Q: What does r2SCAN with HSE06 band edges give for the point defect F_O in Ga₅Sc₃O₁₂ in Ia3̄d, no. 230 (growth conditions most conducive to defect formation) (remark: further charges may be stable)?
A: The energy of formation for net charge +1 with the electron chemical potential at the VBM is -2.75 eV.

Q: What does r2SCAN with HSE06 band edges give for Br vacancy in La2NBr2F in Ibam (in the growth that favours it most)?
A: The energy of formation for net charge +1 with the electron chemical potential at the VBM is -2.77 eV and the energy of formation for net charge -1 with the electron chemical potential at the VBM is 4.13 eV.

Task: estimate the r2SCAN with HSE06 band edges result for N vacancy in Mg2NbN3 in C2/c (site 8f at 0.16 0.43 0.07, in the growth that favours it most) (remark: further charges may be stable).
Answer: energy of formation for net charge +3 with the electron chemical potential at the VBM -1.71 eV, energy of formation for net charge +2 with the electron chemical potential at the VBM -1.36 eV and energy of formation for net charge +1 with the electron chemical potential at the VBM -0.43 eV

Q: What does r2SCAN with HSE06 band edges give for the point defect Mn_Zn in V₂Zn₄O₉ in P2₁, no. 4 (2a site, fractional coordinates 0.28, 0.7, 0.39, growth limit where the defect forms most readily)?
A: The energy of formation for net charge +5 with the electron chemical potential at the VBM is -4.15 eV, the energy of formation for net charge +4 with the electron chemical potential at the VBM is -4.19 eV, the energy of formation for net charge +3 with the electron chemical potential at the VBM is -3.77 eV, the energy of formation for net charge +2 with the electron chemical potential at the VBM is -2.98 eV and the energy of formation for net charge +1 with the electron chemical potential at the VBM is -1.82 eV.

Task: estimate the r2SCAN with HSE06 band edges result for Cl on F's site in Na4AgF5 in Immm (site 2d at 0.5 0 0.5, in the growth that favours it most).
Answer: energy of formation for net charge 0 with the electron chemical potential at the VBM 1.20 eV

Q: What does r2SCAN with HSE06 band edges give for Zn on Sn's site in ilmenite-type ZnSnO3 in R-3 (in the growth that favours it most)?
A: The energy of formation for net charge +1 with the electron chemical potential at the VBM is 3.17 eV, the energy of formation for net charge -1 with the electron chemical potential at the VBM is 4.52 eV and the energy of formation for net charge -2 with the electron chemical potential at the VBM is 6.31 eV.

Q: What does r2SCAN with HSE06 band edges give for the point defect Ge_Al in half-Heusler AlLiGe (growth conditions most conducive to defect formation)?
A: The energy of formation for net charge +1 with the electron chemical potential at the VBM is 0.41 eV and the energy of formation for net charge 0 with the electron chemical potential at the VBM is 0.82 eV.

Q: What does r2SCAN with HSE06 band edges give for the point defect Ag_La in AgLa₃O₆ in P2/m, no. 10 (2n position, fractional coordinates 0.39, 0.5, 0.23, decomposition products as chemical reservoirs) (remark: further charges may be stable)?
A: The energy of formation for net charge 0 with the electron chemical potential at the VBM is 1.16 eV, the energy of formation for net charge -1 with the electron chemical potential at the VBM is 3.23 eV and the energy of formation for net charge -2 with the electron chemical potential at the VBM is 5.74 eV.